DFT results

- α-quartz SiO2 in P3221, Hf on Si's site next to Mg on Si's site: HSE06 trap level E_t − E_v (2-/-) 3.62 eV, trap depth E_c − E_t (2-/-) 4.16 eV
- AgGaSiS4 in I-4, Ga on Si's site: DD-RSH-CAM (remark: further charges may be stable) trap level E_t − E_v (0/+) 0.62 eV, trap depth E_c − E_t (0/+) 3.65 eV, trap level E_t − E_v (-/0) 0.75 eV, trap depth E_c − E_t (-/0) 3.53 eV
- BiS2Tl in R-3m, substitutional lead on the thallium site: r2SCAN+rVV10 with HSE06 band edges trap level E_t − E_v (0/+) 0.83 eV, trap depth E_c − E_t (0/+) 0.00 eV
- Si-I, substitutional indium dopant: HSE06 trap level E_t − E_v (-/0) 0.14 eV, trap depth E_c − E_t (-/0) 1.01 eV; vs experiment: Si (Fd-3m): defect level above the valence band = 0.157 eV (for In, shallow acceptor), defect level above the valence band = 0.16 eV (for In, 300 K, acceptor)